{"compound": "AgGe₂P₃", "space_group": "Imm2, #44", "method": "Meep, on r2SCAN", "wire-grid extinction ratio (ER) at λ = 365 nm [dB]": 46.3, "WGP transmission T (λ = 365 nm) [%]": 61}
{"compound": "NiZn5", "space_group": "P-62m", "method": "Meep, on r2SCAN+rVV10", "wire-grid extinction ratio (ER) at λ = 365 nm [dB]": 31.3, "WGP transmission T (λ = 365 nm) [%]": 71}